Computed values

| compound | space group | functional | remark | result | lab value |
|---|---|---|---|---|---|
| AgSn2TeS3 | R-3m | r²SCAN+SOC | The undoped crystal's own electrons and holes change the coefficient by 10 μV/K or more up to 10¹⁹ per cm³ at 300 K, up to 10²⁰ at 600 K and up to 10²¹ at 900 K, and the second set's often at heavier doping and lower temperature too. Those values, of which some even have their sign reversed, hang on the gap, and on giving electrons and holes the same relaxation time. r2SCAN usually makes a gap too narrow. HSE06 gives these bands a gap of 0.49 eV | undoped Seebeck coefficient (a, 300 K) -289 μV/K; undoped Seebeck coefficient (a, 600 K) -196 μV/K; undoped Seebeck coefficient (a, 900 K) -168 μV/K; undoped Seebeck coefficient (c, 300 K) 221 μV/K; undoped Seebeck coefficient (c, 600 K) 124 μV/K; undoped Seebeck coefficient (c, 900 K) 83 μV/K | - |
| Ba(NH3)2(BH4)2 | Pnc2 | r²SCAN+SOC | - | valence spin splitting 0.00 meV; conduction spin splitting 0.00 meV | - |
| Nb₁₀Si₆C | P3̄1m | r²SCAN+SOC | - | density of states within about 0.4 eV of the Fermi level 0.447 states/eV per atom | - |
| KNO₃-IV | - | r2SCAN | - | energy above hull 15 meV/atom; cohesive energy 3.88 eV/atom; density 2.32 g/cm³ | cohesive energy = 3.7396 eV per atom (enthalpy of atomisation at 298 K), density = 2.1 g/cm³ (298 K) |